| Compound | Space group | Functional | Remark | Result |
|---|---|---|---|---|
| Sr$_2$HfZrO$_6$ | #87 | DFT (r2SCAN) | - | unit-cell volume 276.0 Å³; number of formula units Z 2; volume per atom 13.80 Å³ |
| IrSn | #63 | PET-OMat-S (machine-learned potential) | - | cell volume V 159.3 Å³; number of atoms in the cell 8 |
| YHfNi$_2$Si$_2$ | #187 | DFT (r2SCAN) | - | unit-cell volume 97.74 Å³; number of atoms in the cell 6 |
| NaZn(CO3)(OH) | Pc | r2SCAN+rVV10 | - | cell volume V (16 atoms) 164.5 Å³ |
| Ni$_2$PdSb$_6$ | #162 | DFT (r2SCAN) | - | conventional cell volume 199.0 Å³; number of formula units Z 1 |
| monoclinic K2AgInCl6 | #14 | r2SCAN+rVV10 | - | cell volume V (Z = 2) 517.8 Å³ |
| ZnMnPd$_6$ | #123 | MACE-MPA-0 (machine-learned potential) | - | unit cell volume 122.0 Å³; number of atoms in the cell 8 |
| Pd$_2$Au$_3$Bi$_2$Si$_3$ | #10 | DFT-PBEsol | - | cell volume V (10 atoms) 192.5 Å³ |
| Ni$_3$CuIn$_2$ | #187 | MACE-MPA-0 (machine-learned potential) | - | cell volume 86.51 Å³; number of atoms in the cell 6; volume per atom 14.42 Å³ |
| CsV$_2$Se$_2$F | #123 | DFT (r2SCAN) | - | unit cell volume (6 atoms) 138.4 Å³ |
| CsRb$_6$Na$_5$O$_{12}$ | #25 | DFT (r2SCAN) | - | volume of the unit cell 451.9 Å³; number of atoms in the cell 24 |
| Ni3In2Pb | P6/mmm | DFT (r2SCAN) | - | volume of the conventional unit cell 104.8 Å³; number of atoms in the cell 6 |
| Cs$_3$NpO$_2$Cl$_4$ | #15 | r2SCAN+rVV10 | - | volume of the unit cell (40 atoms) 1252 Å³; volume per atom 31.31 Å³ |
| BaScGaTe$_4$ | #111 | MACE-MPA-0 (machine-learned potential) | - | conventional cell volume (14 atoms) 534.1 Å³; volume per atom 38.15 Å³ |
| LiPtGa$_2$ | #225 | DFT (r2SCAN) | - | volume of the conventional unit cell 227.9 Å³; number of atoms in the cell 16; volume per atom 14.24 Å³ |
| LaRhGa$_6$ | #123 | hybrid DFT (HSE06) | - | cell volume V (8 atoms) 150.4 Å³; volume per atom 18.80 Å³ |
| CsSiBr3 | R3m | r2SCAN+rVV10 | - | unit cell volume (hexagonal axes) 515.9 Å³; number of atoms in the cell 15 |
| YPd$_2$Al$_3$ | #191 | DFT (r2SCAN) | - | unit cell volume (Z = 1) 104.7 Å³; volume per atom 17.45 Å³ |
| Mg$_8$Mn$_3$O$_{11}$ | #166 | r2SCAN+U | - | unit cell volume (hexagonal axes, Z = 3) 644.2 Å³; volume per atom 9.760 Å³ |
| Ba$_4$Sr$_2$Gd$_2$Co$_4$O$_{15}$ | #9 | r2SCAN+U | - | cell volume 1596 Å³; number of atoms in the cell 108; volume per atom 14.78 Å³ |
| Zn$_3$Al$_2$S$_5$Se | #146 | MACE-MPA-0 (machine-learned potential) | - | cell volume V (hexagonal axes, Z = 3) 724.4 Å³; volume per atom 21.95 Å³ |
| CoAuCu$_4$Sn$_6$ | #164 | MACE-MPA-0 (machine-learned potential) | - | conventional cell volume (Z = 1) 235.7 Å³ |
| Y2TaNbSi2 | P-4m2 | optB88-vdW | - | unit cell volume (6 atoms) 124.3 Å³ |
| H$_2$ZrMoO$_6$ | #148 | DFT-PBE | - | unit cell volume (hexagonal axes, Z = 3) 278.5 Å³ |
| sodium azide | #140 | vdW-DF-cx | - | cell volume V 205.4 Å³; number of formula units Z 4 |
| Na2Mg(CO3)2 | R-3 | revPBE+D3 | - | unit cell volume (hexagonal axes) 350.5 Å³; number of formula units Z 3 |
| VRh | #221 | DFT (r2SCAN) | - | unit cell volume (Z = 1) 27.85 Å³ |
| 211 MAX phase Ta$_2$AlC | - | PET-OMat-S (machine-learned potential) | - | unit-cell volume 116.3 Å³; number of formula units Z 2 |
| ScTiRh | #189 | hybrid DFT (HSE06) | - | volume of the conventional unit cell (9 atoms) 161.8 Å³ |
| ZrMo2O8 | C2/c | DFT (r2SCAN) | - | conventional cell volume (Z = 4) 575.1 Å³; volume per atom 13.07 Å³ |
| Zn$_3$In$_2$S$_6$ | #156 | PBE0 | - | volume of the unit cell (Z = 1) 238.9 Å³ |
| CoRu | #123 | DFT (r2SCAN) | doubtful | conventional cell volume 24.31 Å³; number of formula units Z 1 |